DFT (r2SCAN) run on C3 Cr2 Ge3 Mo4 (C2/c, No. 15) finished: distance to the convex hull = 75 meV/atom, cohesive energy (E_coh) = 5.38 eV/atom, total density of states (TDOS) at E_F = 0.55 per eV per atom, unenhanced Sommerfeld coefficient γ = 15.6 mJ/(mol K²), density = 8.03 g/cc
PBEsol+DMFT run on Co6 Pd1 (I4/mmm, No. 139) finished: electronic specific-heat coefficient γ = 140.98 mJ/(mol K²)
PBEsol+DMFT run on (110) Heusler TiCo2Al surface, 6.1 Å film finished: electronic specific-heat coefficient γ = 10.712 mJ/(mol K²)
DFT (r2SCAN) run on Cu4 Sc1 Se4 (I-42m, No. 121) finished: distance to the convex hull = 85 meV/atom, cohesive energy (E_coh) = 3.90 eV/atom, total density of states (TDOS) at E_F = 0.54 per eV per atom, unenhanced Sommerfeld coefficient γ = 11.52 mJ/(mol K²), density = 5.58 g/cc
PBEsol+DMFT run on Fe1 Ge3 Pr1 (I4mm, No. 107) finished: electronic specific-heat coefficient γ = 6.075 mJ/(mol K²)
DFT (r2SCAN) run on Mg1 Pd4 Pt3 (C2/m, No. 12) finished: distance to the convex hull = 62 meV/atom, cohesive energy (E_coh) = 4.65 eV/atom, total density of states (TDOS) at E_F = 1.35 per eV per atom, unenhanced Sommerfeld coefficient γ = 25.44 mJ/(mol K²), density = 14.19 g/cc, SOC-corrected formation energy = -0.263 eV/atom
DFT (r2SCAN) run on B3 Nb1 Ti1 (Cmcm, No. 63) finished: distance to the convex hull = 19 meV/atom, cohesive energy (E_coh) = 6.93 eV/atom, total density of states (TDOS) at E_F = 0.15 per eV per atom, unenhanced Sommerfeld coefficient γ = 1.75 mJ/(mol K²), density = 5.93 g/cc
PBEsol+DMFT run on dicobalt carbide (Co2C) (Pnnm, No. 58) finished: electronic specific-heat coefficient γ = 9.243 mJ/(mol K²)
PBEsol+DMFT run on CrRh8, (100) film, about 8 Å thick ({110} on the underlying cubic axes) finished: electronic specific-heat coefficient γ = 34.101 mJ/(mol K²)
PBEsol+DMFT run on Fe1 Ir3 (P4/mmm, No. 123), +2.25% biaxial strain in the (001) plane finished: electronic specific-heat coefficient γ = 16.804 mJ/(mol K²)
r²SCAN+U run on Fe1 Li1 O10 Se4 (Pnc2, No. 30) finished: molar heat capacity at constant volume at 50 K = 58 J/(mol K), molar heat capacity at constant volume at 100 K = 142 J/(mol K), molar heat capacity at constant volume at 200 K = 250 J/(mol K), molar heat capacity at constant volume at 298 K = 306 J/(mol K), molar heat capacity at constant volume at 600 K = 368 J/(mol K), molar heat capacity at constant volume at 1000 K = 387 J/(mol K)
DFT (r2SCAN) run on Cl1 O8 P1 Pr4 (Pmn2_1, No. 31) finished: vibrational contribution to the entropy at 50 K = 36 J/(mol K), vibrational contribution to the entropy at 100 K = 104 J/(mol K), vibrational contribution to the entropy at 200 K = 228 J/(mol K), vibrational contribution to the entropy at 298 K = 328 J/(mol K), vibrational contribution to the entropy at 600 K = 536 J/(mol K), vibrational contribution to the entropy at 1000 K = 706 J/(mol K)
r²SCAN+rVV10 run on melt-quenched amorphous Hf18.3Si15O66.7 (remark: a learned potential made the glass) finished: phonon entropy at 300 K = 2.13 k_B per atom, phonon zero-point energy = 84.0 meV/atom
r²SCAN+rVV10 run on Ga1 La5 Te4 (I4/m, No. 87) finished: distance to the convex hull = 5 meV/atom, cohesive energy (E_coh) = 5.05 eV/atom, total density of states (TDOS) at E_F = 0.44 per eV per atom, unenhanced Sommerfeld coefficient γ = 10.3 mJ/(mol K²), density = 6.33 g/cc, SOC-corrected formation energy = -1.631 eV/atom
PBEsol+DMFT run on Co6 Fe5 Mn1 (Cmmm, No. 65) finished: electronic specific-heat coefficient γ = 145.7 mJ/(mol K²)
DFT (r2SCAN) run on Ca2Cu4Ga3 (Cmce) finished: distance to the convex hull = 77 meV/atom, cohesive energy (E_coh) = 3.40 eV/atom, total density of states (TDOS) at E_F = 0.36 per eV per atom, unenhanced Sommerfeld coefficient γ = 7.65 mJ/(mol K²), density = 5.93 g/cc